First-principles data

DFT (r2SCAN) run on LuTiNO2 (I212121, orthorhombic) finished: volume of the conventional unit cell = 224.8 Å³, number of atoms in the cell = 20
DFT (r2SCAN) run on Cu2CdSnSeS3 (Cm, monoclinic) finished: volume of the conventional unit cell = 351.8 Å³, number of formula units Z = 2
DFT (r2SCAN) run on Ba3Rh5Ir (P-3m1, trigonal) finished: volume of the conventional unit cell (Z = 2) = 365.0 Å³
HSE12 run on Hf3Rh6ZnGa2 (Immm) finished: volume of the conventional unit cell (Z = 2) = 363.8 Å³, volume per atom = 15.16 Å³
SevenNet-0 (machine-learned potential) run on Al2CTe (R3m, rhombohedral) finished: volume of the conventional unit cell (hexagonal axes) = 231.4 Å³, number of atoms in the cell = 12
DFT (r2SCAN) run on CrCo2Ir2ZnGa2 (P4mm, tetragonal) finished: volume of the conventional unit cell (Z = 1) = 101.0 Å³, volume per atom = 12.63 Å³
MACE-MPA-0 (machine-learned potential) run on Ti4MoCu3 (P4/mmm, tetragonal) finished: volume of the conventional unit cell (8 atoms) = 119.3 Å³, volume per atom = 14.91 Å³
SevenNet-0 (machine-learned potential) run on NiPdGeSi (Pmn21, orthorhombic) (remark: doubtful: it relaxed to a cell whose proportions differ from the given one's by over 8%) finished: volume of the conventional unit cell = 114.2 Å³, number of atoms in the cell = 8